According to r2SCAN+rVV10, SrCdGe [Pnma, orthorhombic] has a bulk modulus B of 51 GPa.
According to SCAN+rVV10, Mg3In [P6_3/mmc, hexagonal] (remark: doubtful: it includes the strain energy of another functional's geometry) has a ΔEf of -0.2 eV/atom.
At the r2SCAN+U level, Fe4OF7 [Cmc2_1, orthorhombic] shows a C11 of 196 GPa, a C12 of 79.6 GPa, a C13 of 101 GPa, a C22 of 177 GPa, a C23 of 30.9 GPa and a C33 of 236 GPa.
According to r²SCAN, In(SeO3)F [P-1, triclinic] has an average electron effective mass of 0.84 m_0.
According to r2SCAN+rVV10 shifted to the HSE06 gap, YScBr6 [C2, monoclinic] has a zero-frequency electronic refractive index of 1.91, an ε∞ of 3.66, an optical constant n at 589 nm of 1.97, a Δn (long-wavelength limit) of 0.034, a birefringence at a wavelength of 589 nm of 0.040 and an Abbe no. of 23.
At the PET-OMAD-S (machine-learned potential) level, ScWN3 [P2_1/m, monoclinic] shows a volume per atom of 14 Å3/atom.
At the r2SCAN+U level, Cs2PuF6 [P-3m1, trigonal] shows a valence band edge splitting ΔEv between spin channels of 2.10 eV and an opposite-spin conduction band edge above the CBM of 0.99 eV.
At the HSE06 level, a Hg vacancy defect in Hg2ZnS3 [Cmc2_1, orthorhombic] (remark: further charges may be stable) shows a transition level (2+/4+) above Ev of 0.38 eV, a transition level (2+/4+) below Ec of 0.88 eV, a transition level (2−/2+) above Ev of 0.70 eV and a transition level (2−/2+) below Ec of 0.56 eV.
At the r²SCAN level, a (10-14)-oriented surface of Zr5C4 [R-3m, rhombohedral] (top layer Zr (out of ZrC), then C (out of ZrC), Zr (out of ZrC), C (out of ZrC) and Zr) shows an out-of-plane displacement of outer zirconium atoms (positive away from the slab centre) of -1.03 Å.
According to r2SCAN with HSE06 band edges, Mg on Cu's site in AgCu2PS4 [Pmn21] (remark: further charges may be stable) has a transition level (−/+) above Ev of 1.98 eV and a transition level (−/+) below Ec of 0.44 eV.
At the r2SCAN+rVV10 level, C17H14Cu2I2NP [P-1, triclinic] shows a B/G of 2.55, a longitudinal sound velocity vL of 2.55 km s⁻¹, a S-wave velocity VS of 1.29 km s⁻¹, an average elastic wave velocity vm of 1.45 km s⁻¹, a θD of 188 K and a theoretical minimum κL of 0.54 W/m-K.
At the r2SCAN+rVV10 level, C17H11N3O3 [P2_1, monoclinic] shows a ΔEf of -0.1 eV/atom.